Simulation summary

orthorhombic NbO4Ti in Cmmm, no. 65 was studied in SevenNet-l3i5 (machine-learned potential), where its conventional cell volume equals 137.8 Å³, its number of atoms in the cell equals 12 and its volume per atom equals 11.48 Å³.

Within DFT (r2SCAN), Zn2SiO4 in Imma is found to have a volume of the unit cell (28 atoms) of 272.8 Å³.

orthorhombic Ga2InN5Sc2 in Immm, no. 71 was studied in SevenNet-0 (machine-learned potential), where its volume of the unit cell equals 224.2 Å³, its number of formula units Z equals 2 and its volume per atom equals 11.21 Å³.

Within DFT-PBE, orthorhombic AlIn in Cmmm, no. 65 is found to have a volume of the conventional unit cell (4 atoms) of 88.91 Å³.

Within vdW-DF-cx, BiSeI in P63mc is found to have a cell volume (Z = 2) of 204.8 Å³ and a volume per atom of 34.14 Å³.

tetragonal PrPt2Zn4 in P4_2/mnm, no. 136 was studied in DFT (r2SCAN), where its unit cell volume equals 243.6 Å³, its number of formula units Z equals 2 and its volume per atom equals 17.40 Å³.

Within DFT-PBE, rhombohedral GaN4Y3 in R-3m, no. 166 is found to have a volume of the unit cell (hexagonal axes, 24 atoms) of 323.7 Å³.

hexagonal AsCaRh6Sb3 in P-6m2, no. 187 was studied in DFT (r2SCAN), where its cell volume equals 191.3 Å³ and its number of formula units Z equals 1.